Computed values

r2SCAN + SOC predicts that Zn₄TeSe₃ (R3m) (remark: The undoped crystal's own electrons and holes change the coefficient by 10 μV/K or more up to 10¹⁸ per cm³ at 900 K, and the second set's often at heavier doping and lower temperature too. Those values hang on the gap, and on giving electrons and holes the same relaxation time. r2SCAN usually makes a gap too narrow. HSE06 gives these bands a gap of 1.24 eV) has an intrinsic carrier concentration n_i at T = 600 K of 5.8e+15 cm^-3 and an intrinsic carrier concentration n_i at T = 900 K of 1.3e+17 cm^-3.
HSE06 + SOC predicts that CuLaCaSe₂S (Cmcm) has an intrinsic carrier concentration n_i at T = 900 K of 1e+15 cm^-3.